Calculated properties

When Ge1 Yb2 in No. 62 is calculated with r²SCAN, the N(EF) is 0.42 per eV per atom.

We ran r2SCAN+rVV10 on C₁₀H₄AgN₂S₈ in No. 58 and found that its N(EF) is 0.071 per eV per atom.

When Pt3 Zn7 in No. 12 is calculated with r²SCAN, the N(EF) is 0.30 per eV per atom.

When V1 Zn5 Zr6 in No. 65 is calculated with r²SCAN, the N(EF) is 0.56 per eV per atom.